Within GGA-PBEsol, AgZnInSe3 (space group P1) is found to have an average volume per atom of 25.6 Å^3/atom. Within r²SCAN, tetragonal NiRh2LaB (space group P4/mmm) is found to have an average volume per atom of 14.8 Å^3/atom.